Simulation summary

When P replacing S (PS) in wurtzite zinc(II) sulfide (space group P6$_{3}$mc, #186) is calculated with r2SCAN with HSE06 band edges, the charge-state transition level (+1/+2) referenced to the VBM is 0.11 eV, the charge-state transition level (+1/+2) under the CBM is 3.33 eV, the charge-state transition level (0/+1) referenced to the VBM is 0.25 eV, the charge-state transition level (0/+1) under the CBM is 3.18 eV, the charge-state transition level (-1/0) referenced to the VBM is 0.95 eV and the charge-state transition level (-1/0) under the CBM is 2.48 eV. In the lab, ZnS (phase not stated) shows a defect level above the valence band of 550 meV (for P, acceptor). We ran r2SCAN with HSE06 band edges on the Hf vacancy (VHf) in Hf$_{2}$MgO$_{5}$ (space group Cmcm, #63) and found that its charge-state transition level (-4/-3) referenced to the VBM is 4.03 eV and its charge-state transition level (-4/-3) under the CBM is 2.42 eV. When a native Ge interstitial (Ge$_\text{i}$) in barium tetragermanate (space group P321, #150) is calculated with r2SCAN with HSE06 band edges (remark: further charges may be stable; The perfect crystal gains by a distortion that a defect or a carrier set off in another calculation, so it is probably unstable at 0 K, and these numbers are for the undistorted form), the charge-state transition level (+2/+4) referenced to the VBM is 2.12 eV, the charge-state transition level (+2/+4) under the CBM is 3.08 eV, the charge-state transition level (0/+2) referenced to the VBM is 4.09 eV and the charge-state transition level (0/+2) under the CBM is 1.11 eV. We ran r2SCAN with HSE06 band edges on F replacing Se (FSe) in RhBiSe (space group P2$_{1}$3, #198) (remark: further charges may be stable) and found that its charge-state transition level (0/+1) referenced to the VBM is 0.68 eV and its charge-state transition level (0/+1) under the CBM is 0.02 eV. When the B vacancy (VB) in Ba$_{3}$AlB$_{3}$O$_{9}$ (space group R-3, #148) is calculated with r2SCAN with HSE06 band edges, the charge-state transition level (-3/-1) referenced to the VBM is 3.14 eV and the charge-state transition level (-3/-1) under the CBM is 3.20 eV. We ran DD-RSH-CAM on Al replacing Si (AlSi) in 8H-silicon carbide (site 2b at 1/3 2/3 0.75) (remark: further charges may be stable) and found that its charge-state transition level (-1/0) referenced to the VBM is 0.73 eV and its charge-state transition level (-1/0) under the CBM is 2.16 eV. In experiments on SiC (4H, P63mc), the defect level above the valence band is 198 meV (for Al, 298 K, acceptor, hexagonal site). In experiments on SiC (6H, P63mc), the defect level above the valence band is 0.257 eV (for Al, acceptor, optical ionisation energy). When interstitial Li in Y(BH4)3 (space group Fm-3c) is calculated with r2SCAN with HSE06 band edges, the charge-state transition level (0/+1) referenced to the VBM is 5.27 eV and the charge-state transition level (0/+1) under the CBM is 0.62 eV. We ran DD-RSH-CAM on Cd replacing Ag (CdAg) in Ag$_{7}$PS$_{6}$ (space group P2$_{1}$3, #198) (site 12b at 0.02 0.35 0.32) and found that its charge-state transition level (0/+1) referenced to the VBM is 2.26 eV and its charge-state transition level (0/+1) under the CBM is 0.01 eV. We ran r2SCAN with HSE06 band edges on Al replacing Mg (AlMg) in double perovskite MgLa$_{2}$GeO$_{6}$ (remark: further charges may be stable) and found that its charge-state transition level (-1/+1) referenced to the VBM is 5.29 eV and its charge-state transition level (-1/+1) under the CBM is 0.70 eV. When N replacing S (NS) in scandium sesquisulfide (space group C2/m, #12) (site 4i at 0.26 0 0.76) is calculated with r2SCAN with HSE06 band edges, the charge-state transition level (-1/+1) referenced to the VBM is 0.33 eV and the charge-state transition level (-1/+1) under the CBM is 1.58 eV. When Mg on Cu's site in Cu2InGaS4 (space group I-4) (site 2c at 0 0.5 0.25) is calculated with hybrid DFT (HSE06), the charge-state transition level (0/+1) referenced to the VBM is 1.65 eV and the charge-state transition level (0/+1) under the CBM is 0.02 eV. We ran hybrid DFT (HSE06) on Al on Zr's site next to a vacancy of O in HfZrO4 (space group Pc) (an ordered alloy) and found that its charge-state transition level (-3/-1) referenced to the VBM is 5.54 eV and its charge-state transition level (-3/-1) under the CBM is 0.05 eV. We ran r2SCAN+rVV10 with HSE06 band edges on the H interstitial (H$_\text{i}$) in GeSb$_{4}$S$_{7}$ (space group P2$_{1}$/m, #11) and found that its charge-state transition level (-1/+1) referenced to the VBM is 1.06 eV and its charge-state transition level (-1/+1) under the CBM is 0.57 eV. When Li replacing Zn (LiZn) in ZnP$_{2}$S$_{6}$ (space group C2/c, #15) is calculated with DD-RSH-CAM (remark: further charges may be stable), the charge-state transition level (-1/0) referenced to the VBM is 0.66 eV and the charge-state transition level (-1/0) under the CBM is 2.94 eV. We ran DD-RSH-CAM on the Cu vacancy (VCu) in wurtzite-stannite CdCu$_{2}$SiSe$_{4}$ and found that its charge-state transition level (-1/0) referenced to the VBM is 0.07 eV and its charge-state transition level (-1/0) under the CBM is 2.06 eV. When the O vacancy (VO) in K$_{2}$OHBr (space group P2$_{1}$/m, #11) is calculated with r2SCAN with HSE06 band edges (remark: further charges may be stable), the charge-state transition level (0/+2) referenced to the VBM is 1.65 eV and the charge-state transition level (0/+2) under the CBM is 3.53 eV. We ran hybrid DFT (HSE06) on a P-on-Ga antisite (PGa) in CuAu-ordered GaInP$_{2}$ (space group P-4m2, #115) and found that its charge-state transition level (+1/+2) referenced to the VBM is 0.97 eV, its charge-state transition level (+1/+2) under the CBM is 0.79 eV, its charge-state transition level (0/+1) referenced to the VBM is 1.11 eV and its charge-state transition level (0/+1) under the CBM is 0.65 eV. When interstitial Zr in cubic BaZrO3 (space group Pm-3m) is calculated with r2SCAN with HSE06 band edges (remark: further charges may be stable), the charge-state transition level (-1/0) referenced to the VBM is 4.29 eV, the charge-state transition level (-1/0) under the CBM is 0.40 eV and the charge-state transition level (-2/-1) referenced to the VBM is 4.62 eV. When Cl replacing O (ClO) in AlGa$_{3}$O$_{6}$ (space group P-1, #2) (site 2i at 0.23 0.33 0.39) is calculated with hybrid DFT (HSE06), the charge-state transition level (0/+1) referenced to the VBM is 4.59 eV and the charge-state transition level (0/+1) under the CBM is 0.04 eV. When Pt on a lattice site adjacent to the F interstitial (Pt$_\text{Si}$–F$_\text{i}$) in silicon is calculated with hybrid DFT (HSE06) (remark: at or just beyond a band edge in HSE06), the charge-state transition level (-2/-1) referenced to the VBM is 1.24 eV and the charge-state transition level (-2/-1) under the CBM is -0.10 eV. We ran r2SCAN with HSE06 band edges on the Ag vacancy (VAg) in Ag$_{6}$SiO$_{8}$Se (space group I4$_{1}$/amd, #141) (site 8e at 0 0.25 0.11) and found that its charge-state transition level (-1/0) referenced to the VBM is 0.07 eV and its charge-state transition level (-1/0) under the CBM is 0.75 eV. We ran hybrid DFT (HSE06) on N replacing S (NS) in hafnium disulphide (space group R-3m, #166) (site 6c at 0 0 0.21) (remark: further charges may be stable) and found that its charge-state transition level (-1/0) referenced to the VBM is 0.03 eV and its charge-state transition level (-1/0) under the CBM is 1.79 eV. When Cl replacing O (ClO) in mullite-type Al$_{4}$Bi$_{2}$O$_{9}$ (site 2d at 0 0.5 0.5) is calculated with r2SCAN with HSE06 band edges (remark: further charges may be stable), the charge-state transition level (0/+1) referenced to the VBM is 3.69 eV and the charge-state transition level (0/+1) under the CBM is 0.41 eV. When As replacing Se (AsSe) in TeSe$_{2}$ (space group R-3m, #166) is calculated with r2SCAN+rVV10 with HSE06 band edges, the charge-state transition level (+2/+3) referenced to the VBM is 0.20 eV and the charge-state transition level (+2/+3) under the CBM is 0.21 eV.